Task: estimate the DFT (r2SCAN) result for MnP-type IrSi in Pnma.
Answer: conventional cell volume (8 atoms) 113.1 Å³

Task: estimate the DFT (LDA) result for CdMgSTe in R3m.
Answer: conventional cell volume (hexagonal axes) 328.3 Å³, number of formula units Z 3 and volume per atom 27.36 Å³